Computed values

Formula, Space group, Functional, Result
NaBaLaWO6, F-43m, BLYP, unit cell volume (Z = 4) 658.9 Å³
Al4Ni2IrCu, "Pmm2, No. 25", BLYP, volume of the conventional unit cell 107.6 Å³; number of atoms in the cell 8
Pt2KCsTe4, "Cm, No. 8", DFT-PBE, unit cell volume 578.9 Å³; number of formula units Z 2
B2 OsZr, -, DFT-r2SCAN, unit cell volume (Z = 1) 35.06 Å³; volume per atom 17.53 Å³